{"formula": "NaCl-type BiGd", "xc": "r2SCAN+rVV10", "real part of the dielectric function at 633 nm": 8.8, "optical dielectric constant (imaginary part, 633 nm)": 14}
{"formula": "C₁₀H₁₀ClCrNO₃", "sg": "#2", "xc": "r2SCAN+rVV10", "elastic stiffness C44 [GPa]": 6.3, "elastic stiffness C55 [GPa]": 12.1, "elastic stiffness C66 [GPa]": 9.3, "elastic stiffness C14 [GPa]": -3.3, "elastic stiffness C15 [GPa]": -4.0, "elastic stiffness C16 [GPa]": -5.6}
{"formula": "BaRbAs", "sg": "#189", "xc": "HSE06", "volume per atom [Å^3/atom]": 37.5}
{"formula": "ZrNi2In5", "sg": "I4/mmm", "xc": "SevenNet-l3i5 (machine-learned potential)", "incompressibility [GPa]": 94}
{"formula": "MgN₂H₆Cl₂", "sg": "#12", "xc": "r2SCAN+rVV10", "hole effective mass at 5° from the normal to the bc plane [m₀]": 0.72, "hole effective mass along the b axis [m₀]": 2.4, "hole effective mass mh* at 5° from [001] [m₀]": 2.7}
{"formula": "Au₂RuZr", "sg": "#123", "xc": "r2SCAN", "DOS at the Fermi level [per eV per atom]": 0.16}
{"formula": "Ti3SbN", "sg": "Cmcm", "xc": "r2SCAN", "⟨V_Bader⟩(Ti) [Å3]": 11.3, "⟨V_Bader⟩(Sb) [Å3]": 28.3, "⟨V_Bader⟩(N) [Å3]": 12.1}
{"formula": "amorphous HfSiO4", "case": "Pb on Hf's site", "xc": "HSE06", "remark": "this method failed its lab check; a learned potential made the glass; the carrier often lies away from the defect", "standard deviation over sites of the +1/0 transition level above the valence band edge [eV]": 0.33}
{"formula": "TiO₂-II", "case": "Si-on-Ti substitution (Si_Ti)", "xc": "r2SCAN with HSE06 band edges", "E(0/+) - E_VBM [eV]": 0.76, "E_CBM - E(0/+) [eV]": 3.43}
{"formula": "AsPO₄", "sg": "#11", "case": "O monovacancy (V_O), 4f site at (0.2, 0.56, 0.23)", "xc": "DD-RSH-CAM", "remark": "further charges may be stable; By its imaginary polar vibration the perfect crystal would distort at 0 K, and these numbers are for the undistorted form", "E(0/2+) - E_VBM [eV]": 4.28, "E_CBM - E(0/2+) [eV]": 3.51}
{"formula": "L10 NiFe", "xc": "PBEsol", "resistivity at 300 K with current parallel to a [μΩ cm]": 2.6, "resistivity ρc at T = 300 K [μΩ cm]": 2.8, "experiment": "NiFe (Fm-3m): resistivity 45 μΩ cm; NiFe (Fm-3m): resistivity 45 μΩ cm (nominal composition, typical value)"}
{"formula": "LaPd2In", "sg": "Pmma", "xc": "r2SCAN", "reflectivity at 450 nm [%]": 46, "reflectivity at 550 nm [%]": 51, "reflectivity at 633 nm [%]": 54, "reflectivity at 650 nm [%]": 54}
{"formula": "FeNaCl₄", "sg": "#19", "xc": "r2SCAN+U+rVV10", "rigidity modulus [GPa]": 7.6, "Young's modulus [GPa]": 19.7, "transverse contraction ratio": 0.30, "density ρ [g cm⁻³]": 2.44, "bulk modulus under hydrostatic loading [GPa]": 16.3, "universal anisotropy index A^U": 0.04}
{"formula": "WFrF₆", "sg": "#15", "xc": "r2SCAN+U", "electron effective mass along [010] [m₀]": 35, "effective mass mn* for electrons 3° away from [101̄] [m₀]": 38}
{"formula": "TaPaK₂O₆", "sg": "#99", "xc": "r2SCAN", "me* [m₀]": 23.00}
{"formula": "IrCuAgF₆", "sg": "#102", "xc": "r2SCAN", "magnetization M [Bohr magnetons per atom]": 0.11}